Simulation summary

1. Cu₅Pb (space group C2/m, No. 12): PET-MAD-S 1.6 (machine-learned potential) incompressibility 88 GPa
2. PbSr₃S₄ (space group P4/mmm, No. 123): DFT-LDA incompressibility 60 GPa
3. Ba3Au2Hg2As4 (space group P-3m1): HSE06 hybrid DFT incompressibility 52 GPa
4. Ti₅TaSb₂ (space group P4̄m2, No. 115): r2SCAN meta-GGA incompressibility 131 GPa
5. Mg₄In₇Sn (space group P1̄, No. 2): r2SCAN meta-GGA incompressibility 46 GPa
6. DyNiSi₂ (space group Cmcm, No. 63): r2SCAN meta-GGA incompressibility 134 GPa
7. CaLaGa₄ (space group Immm, No. 71): r2SCAN meta-GGA incompressibility 63 GPa
8. CoMn₃O₈ (space group R3̄m, No. 166): r2SCAN+U+rVV10 incompressibility 80 GPa
9. Bi₆TiO₈(PO₄)₂ (space group C2, No. 5): r2SCAN meta-GGA incompressibility 60 GPa
10. RuFe2Al3 (space group P4/mmm): DFT (PBEsol) incompressibility 191 GPa
11. Y₃P₂Te (space group P6₃/mmc, No. 194): r2SCAN+rVV10 incompressibility 84 GPa
12. Ti₄AlC₂ (space group Cmcm, No. 63): r2SCAN meta-GGA incompressibility 169 GPa
13. Sr2DySbO6 (space group P21/c): r2SCAN meta-GGA incompressibility 147 GPa
14. NiFeNbO₄F₂ (space group Pm, No. 6): r2SCAN+U incompressibility 164 GPa
15. La3Rh2B2N3 (space group I4/mmm): r2SCAN meta-GGA incompressibility 163 GPa
16. Ca₂La₃Ru (space group Immm, No. 71): r2SCAN meta-GGA incompressibility 21 GPa
17. Ca3Y2LuRh6 (space group Cmmm): PET-OMAD-S (machine-learned potential) incompressibility 86 GPa
18. Zn3TeSe2 (space group I212121): Stillinger-Weber (force field) incompressibility 86 GPa
19. Y₂NiF₈ (space group C2/m, No. 12): r2SCAN+U incompressibility 98 GPa
20. ScZr3C4 (space group R-3m): r2SCAN meta-GGA incompressibility 208 GPa
21. CaMgSb (space group I4/mmm, No. 139): r2SCAN+rVV10 incompressibility 48 GPa
22. Hf₆NbSn₂ (space group P6̄2m, No. 189): r2SCAN meta-GGA incompressibility 112 GPa
23. Co₂TeO₃ (space group C2/c, No. 15): r2SCAN+U incompressibility 50 GPa
24. AlSc₂Hf (space group P4/mmm, No. 123): DFT (PBEsol) incompressibility 83 GPa